We ran r²SCAN+rVV10 on Si2TeSe3 (space group Cm) and found that its average Bader volume of Si is 10.2 Å^3, its average Bader volume of Te is 44.1 Å^3 and its average Bader volume of Se is 38.6 Å^3. We ran r²SCAN on Ti7SiN8 (space group Fm-3m) and found that its average Bader volume of Ti is 7.9 Å^3, its average Bader volume of Si is 3.2 Å^3 and its average Bader volume of N is 11.3 Å^3. We ran r²SCAN+U on Cs2RbPuO5 (space group Immm) and found that its average Bader volume of Cs is 34.6 Å^3, its average Bader volume of Rb is 27.6 Å^3, its average Bader volume of Pu is 12.9 Å^3 and its average Bader volume of O is 16.1 Å^3. When BaSr2Pt9 (space group R-3m) is calculated with r²SCAN, the average Bader volume of Ba is 22.0 Å^3, the average Bader volume of Sr is 16.6 Å^3 and the average Bader volume of Pt is 20.0 Å^3.